First-principles data

## Ti₂VZn intermetallic in P4/mmm
r²SCAN results
energy above the convex hull: 0.0 meV per atom
cohesive energy (E_coh): 4.02 eV/atom
D(E_F): 0.58 per eV per atom
γ_band: 5.44 mJ/(mol K²)
calculated density: 5.61 g/cm^3

## LaSc5Mg4 in P4/mmm
r²SCAN results
energy above the convex hull: 54 meV per atom
cohesive energy (E_coh): 3.11 eV/atom
D(E_F): 0.83 per eV per atom
γ_band: 19.5 mJ/(mol K²)
calculated density: 3.07 g/cm^3

## SrCuGaGe2 in I-4m2
r²SCAN results
energy above the convex hull: 48 meV per atom
cohesive energy (E_coh): 3.63 eV/atom
D(E_F): 0.18 per eV per atom
γ_band: 2.10 mJ/(mol K²)
calculated density: 6.15 g/cm^3

## Ag₂ZrSn intermetallic in P4/mmm
r²SCAN results
energy above the convex hull: 98 meV per atom
cohesive energy (E_coh): 3.87 eV/atom
D(E_F): 0.38 per eV per atom
γ_band: 3.60 mJ/(mol K²)
calculated density: 8.82 g/cm^3
formation energy E_f calculated with spin–orbit coupling (SOC): -0.200 eV/atom

## Sc₅TiIn₆ intermetallic in Immm
r²SCAN results
energy above the convex hull: 0.0 meV per atom
cohesive energy (E_coh): 3.78 eV/atom
D(E_F): 0.48 per eV per atom
γ_band: 13.7 mJ/(mol K²)
calculated density: 6.11 g/cm^3

## La₃AuIn₃ intermetallic in C2/m
r²SCAN results
energy above the convex hull: 45 meV per atom
cohesive energy (E_coh): 3.91 eV/atom
D(E_F): 0.61 per eV per atom
γ_band: 10.15 mJ/(mol K²)
calculated density: 7.59 g/cm^3
formation energy E_f calculated with spin–orbit coupling (SOC): -0.723 eV/atom

## Sc₄IrZnGa₂ intermetallic in R-3m
r²SCAN results
energy above the convex hull: 22 meV per atom
cohesive energy (E_coh): 4.52 eV/atom
D(E_F): 0.42 per eV per atom
γ_band: 7.84 mJ/(mol K²)
calculated density: 6.65 g/cm^3
formation energy E_f calculated with spin–orbit coupling (SOC): -0.719 eV/atom

## Mo8Cr in I4/mmm
r²SCAN results
energy above the convex hull: 63 meV per atom
cohesive energy (E_coh): 5.33 eV/atom
D(E_F): 0.45 per eV per atom
γ_band: 9.63 mJ/(mol K²)
calculated density: 9.90 g/cm^3

## Pt₂RhAl intermetallic in Cmmm
r²SCAN results
energy above the convex hull: 74 meV per atom
cohesive energy (E_coh): 5.71 eV/atom
D(E_F): 0.65 per eV per atom
γ_band: 6.16 mJ/(mol K²)
calculated density: 15.01 g/cm^3
formation energy E_f calculated with spin–orbit coupling (SOC): -0.596 eV/atom

## strontium gold scandium oxide SrAu₃Sc₄O₁₂ in Im-3
r²SCAN results
energy above the convex hull: 63 meV per atom
cohesive energy (E_coh): 5.44 eV/atom
D(E_F): 0.39 per eV per atom
γ_band: 18.2 mJ/(mol K²)
calculated density: 7.21 g/cm^3
formation energy E_f calculated with spin–orbit coupling (SOC): -2.340 eV/atom

## gadolinium copper silicide GdCuSi₂ in Cmcm
r²SCAN results
energy above the convex hull: 20 meV per atom
cohesive energy (E_coh): 4.93 eV/atom
D(E_F): 0.22 per eV per atom
γ_band: 2.08 mJ/(mol K²)
calculated density: 6.75 g/cm^3

## La₂Ni₉Al intermetallic in Cmmm
r²SCAN results
energy above the convex hull: 4 meV per atom
cohesive energy (E_coh): 4.77 eV/atom
D(E_F): 0.70 per eV per atom
γ_band: 19.7 mJ/(mol K²)
calculated density: 8.07 g/cm^3